r2SCAN+rVV10 predicts that ScSbF6 in C2 has a cell volume V (Z = 8) of 1027 Å³ and a volume per atom of 16.05 Å³.
r2SCAN+U predicts that La2O2(N2)(NO3)2 in C2/m has a cell volume V of 413.3 Å³ and a number of formula units Z of 2.
DFT-r2SCAN predicts that cubic Cu₄SeO in P4̄3m, #215 has a unit-cell volume of 103.6 Å³ and a number of formula units Z of 1.
MACE-MPA-0+D3(BJ) (machine-learned potential) predicts that MgCd2Zn3Te6 in Cm has a unit cell volume of 755.8 Å³ and a number of atoms in the cell of 24.